When Ag<sub>2</sub>Hg<sub>2</sub>Sc<sub>2</sub>TeS<sub>5</sub> (P1) is calculated with PET-OMAD-S (machine-learned potential), the unit cell volume is 301.5 Å³, the number of formula units Z is 1 and the volume per atom is 25.12 Å³.

When PtGaSi (F-43m) is calculated with DFT (r2SCAN), the unit cell volume (12 atoms) is 199.7 Å³.

We ran DFT (PBEsol) on CoPt2Fe2 (I4mm) and found that its unit cell volume is 128.4 Å³, its number of formula units Z is 2 and its volume per atom is 12.84 Å³.

We ran DFT (PBEsol) on CuRh2 (P-3m1) and found that its unit cell volume is 38.84 Å³ and its number of atoms in the cell is 3.

We ran DFT (PBEsol) on lead molybdenum oxide (PbMoO<sub>5</sub>) (Amm2) and found that its unit cell volume (Z = 2) is 210.9 Å³.

We ran DFT (PBEsol) on hexagonal MnFeP (P-62m) and found that its unit cell volume (9 atoms) is 99.92 Å³ and its volume per atom is 11.10 Å³.

We ran rVV10 on HfTaS3Se (Pm) and found that its unit cell volume (6 atoms) is 131.8 Å³.

When Pb2TiSnO6 (Fm-3m) is calculated with SevenNet-0 (machine-learned potential), the unit cell volume (40 atoms) is 530.8 Å³.